{"compound": "La2Fe2Si2N", "space_group": "C2/m", "method": "r²SCAN+DMFT at 600 K with a fixed double counting", "remark": "with mostly assumed scattering", "paramagnet's electronic thermal conductivity at 600 K by DMFT [W/(m K)]": 10.7}